1. C6H10N2Na2O10S2Zn (space group P21/c): r²SCAN+rVV10 hole mass (along c) 6.5 m_e, hole mass (along b) 7.7 m_e
2. trigonal sodium thallium iridium fluoride NaTlIrF₆ (space group P3̄1c): r²SCAN hole mass (in the ab plane) 5.0 m_e, hole mass (along c) 3.0 m_e
3. triclinic C₁₆H₁₂ClFO₃S (space group P1̄): r²SCAN+rVV10 hole mass (at 5° from a) 3.9 m_e, hole mass (at 19° from the normal to the ac plane) 22 m_e
4. orthorhombic Cl1 F1 H2 Si1 (space group Cmc2₁): r²SCAN+rVV10 hole mass (along a) 0.95 m_e, hole mass (along c) 3.0 m_e, hole mass (along b) 6.3 m_e
5. La3AgGeTe7 (space group P63): r²SCAN+rVV10 hole mass (in the ab plane) 1.2 m_e, hole mass (along c) 0.33 m_e
6. rhombohedral silver chromium telluride AgCrTe₂ (space group R3m): r²SCAN+rVV10 hole mass (in the ab plane) 0.43 m_e, hole mass (along c) 0.92 m_e
7. orthorhombic gadolinium manganite: r²SCAN+U hole mass (along b) 2.0 m_e, hole mass (along a) 2.6 m_e, hole mass (along c) 4.4 m_e
8. monoclinic Cl3 Nd5 O10 Te2 (space group C2/m): r²SCAN hole mass (along b) 0.81 m_e, hole mass (along a) 14 m_e
9. MnTi2GeO6 (space group R3): r²SCAN+U hole mass (in the ab plane) 2.7 m_e, hole mass (along c) 1.4 m_e
10. trigonal CaRe₂O₈ (calcium perrhenate) (space group P3̄m1): r²SCAN+rVV10 hole mass (in the ab plane) 6.4 m_e, hole mass (along c) 3.3 m_e
11. monoclinic cesium copper iron bromide CsCuFe₂Br₈ (space group C2/m): r²SCAN+U+rVV10 hole mass (along a) 8.1 m_e, hole mass (along b) 19 m_e, hole mass (normal to the ab plane) 44 m_e
12. monoclinic Sn(BF₄)₂ (tin(II) tetrafluoroborate) (space group C2/m): r²SCAN+rVV10 hole mass (at 2° from c) 1.7 m_e, hole mass (along b) 1.8 m_e